CuPdCaP$_2$ (space group I$\bar{4}$m2)
functional: DFT (LDA)
volume of the unit cell (Z = 2): 152.9 Å³

RuWNbC$_3$ (space group Amm2)
functional: DFT-HSE06
conventional cell volume (Z = 2): 123.5 Å³
volume per atom: 10.30 Å³

Sc$_4$Sb$_3$Se (space group Pmm2)
functional: mBEEF
conventional cell volume (8 atoms): 197.9 Å³

MoZrCN (space group P4/mmm)
functional: DFT-r2SCAN
unit-cell volume (4 atoms): 45.26 Å³

Cd$_2$MgS$_3$ (space group Pmn2$_1$)
functional: PET-MAD-S 1.6 (machine-learned potential)
volume of the conventional unit cell: 293.1 Å³
number of atoms in the cell: 12

Zr$_3$C$_2$Po (space group P6$_3$/mmc)
functional: DFT-r2SCAN
cell volume: 203.5 Å³
number of atoms in the cell: 12

HgCd$_4$MgSe$_6$ (space group Cm)
functional: AM05
cell volume V (Z = 2): 685.9 Å³

ordered Hf$_{0.75}$Zr$_{0.25}$Ru (space group C2/m)
functional: DFT-r2SCAN
unit cell volume: 542.5 Å³
number of atoms in the cell: 32
volume per atom: 16.95 Å³

In$_3$YLa$_2$Se$_6$ (space group C2/m)
functional: DFT-PBEsol
unit cell volume (Z = 2): 701.2 Å³

hexagonal GeSb2Te4 (space group R-3m)
functional: DFT-PBE
conventional cell volume (hexagonal axes): 638.7 Å³
number of formula units Z: 3

Sn3WO6 (space group R3)
functional: DFT-r2SCAN
cell volume (hexagonal axes, Z = 6): 970.2 Å³
volume per atom: 16.17 Å³

CaMgTi4O8 (space group Amm2)
functional: MACE-MPA-0 (machine-learned potential)
volume of the unit cell (28 atoms): 295.9 Å³

Cr$_6$Fe$_7$ (space group R$\bar{3}$m)
functional: MEAM (force field)
unit cell volume (hexagonal axes): 477.3 Å³
number of atoms in the cell: 39

MgCd2Sc6In3 (space group C2/m)
functional: DFT-PBEsol
unit cell volume: 516.4 Å³
number of formula units Z: 2
volume per atom: 21.52 Å³

ordered Sr$_{0.25}$Ca$_{0.75}$CuN (space group Imm2)
functional: DFT-r2SCAN
cell volume: 399.8 Å³
number of atoms in the cell: 24

ordered Ga$_{0.5}$Al$_{0.5}$P$_{0.5}$Sb$_{0.5}$ (space group Pmc2$_1$)
functional: AM05
unit cell volume: 194.9 Å³
number of atoms in the cell: 8

GdTlS$_2$ (space group R$\bar{3}$m)
functional: r2SCAN+rVV10
cell volume (hexagonal axes): 315.4 Å³
number of atoms in the cell: 12

Zr2Ni2GaBi (space group I-42d)
functional: DFT-r2SCAN
cell volume: 446.6 Å³
number of atoms in the cell: 24

Al$_5$Fe$_3$ (space group P4/mmm)
functional: DFT-r2SCAN
unit cell volume (8 atoms): 99.84 Å³

Cu$_3$AuO$_2$ (space group R$\bar{3}$m)
functional: DFT-PBE
volume of the unit cell (hexagonal axes): 263.4 Å³
number of atoms in the cell: 18

SnMgBaRb$_3$ (space group P4/nmm)
functional: DFT-r2SCAN
cell volume: 747.6 Å³
number of formula units Z: 2

MgNi3 (space group P63/mmc)
functional: DFT (LDA)
cell volume: 90.25 Å³
number of atoms in the cell: 8
volume per atom: 11.28 Å³

Sn$_3$GaNb$_5$ (space group P6$_3$/mcm)
functional: DFT-r2SCAN
cell volume: 335.5 Å³
number of atoms in the cell: 18
volume per atom: 18.64 Å³

Li$_2$RbCs$_3$P$_2$ (space group Pm)
functional: DFT-HSE06
conventional cell volume: 277.1 Å³
number of formula units Z: 1
volume per atom: 34.64 Å³

NaBrCl$_2$ (space group R$\bar{3}$m)
functional: PET-MAD-S 1.6 (machine-learned potential)
remark: doubtful: it relaxed to a cell whose proportions differ from the given one's by over 8%
unit-cell volume (hexagonal axes, Z = 3): 317.5 Å³

Nb$_{10}$Ta$_6$Ti$_2$LiC$_{15}$S$_6$ (space group P31m)
functional: DFT-r2SCAN
cell volume V (40 atoms): 514.0 Å³
volume per atom: 12.85 Å³

CuLu$_2$O$_4$ (space group I4/mmm)
functional: MACE-MPA-0 (machine-learned potential)
volume of the unit cell: 166.5 Å³
number of atoms in the cell: 14
volume per atom: 11.89 Å³

PtYb (space group Pm$\bar{3}$m)
functional: r2SCAN+rVV10
unit cell volume (Z = 1): 39.94 Å³
volume per atom: 19.97 Å³

YCCl (space group C2/m)
functional: DFT-PBE
volume of the unit cell (12 atoms): 265.4 Å³

elemental nitrogen (space group Immm)
functional: rev-vdW-DF2
cell volume: 82.66 Å³
number of atoms in the cell: 4

In3AlP3Sb (space group Amm2)
functional: DFT-r2SCAN
unit cell volume: 424.3 Å³
number of formula units Z: 2

Rb2PdCd2Cl8 (space group C2/m)
functional: r2SCAN+D3(BJ)-ATM
cell volume V (Z = 2): 679.7 Å³
volume per atom: 26.14 Å³